Simulation summary

CoMgF5 (C2/c) by r2SCAN+U and HSE06 → optical dielectric constant 2.32, RI 1.52, Δn 0.071, sub-gap reflectivity R 0.043, optical polarizability 6.10 Å³ per formula unit, maximum polar-mode LO frequency ωLO 736 cm-1
ZnCdO2 (Pmn21) by DFT-r2SCAN → optical dielectric constant 6.35, ionic dielectric constant 5.30, RI 2.52, Δn 0.094, sub-gap reflectivity R 0.187, optical polarizability 8.44 Å³ per formula unit
MoInO4 (Cmmm) by r2SCAN+U and HSE06 → optical dielectric constant 5.26, RI 2.29, Δn 0.377, sub-gap reflectivity R 0.154, optical polarizability 10.1 Å³ per formula unit, maximum polar-mode LO frequency ωLO 856 cm-1
zinc-blende indium phosphide by r2SCAN and r2SCAN+rVV10 → optical dielectric constant 9.62, ionic dielectric constant 2.89, RI 3.10, Δn 0.000, sub-gap reflectivity R 0.263, optical polarizability 9.03 Å³ per formula unit; vs experiment: electronic permittivity 9.61 (cubic), refractive index 3.45 (zincblende, 298 K)